{"compound": "Li3Rh2Al4", "space_group": "P-3m1", "method": "r2SCAN", "energy above the ground-state hull [meV per atom]": 16, "cohesive energy (E_coh) [eV atom⁻¹]": 3.98, "DOS at E_F [per eV per atom]": 0.37, "bare electronic specific heat coefficient γ [mJ/(mol K²)]": 7.83, "ρ_calc [g cm⁻³]": 4.49}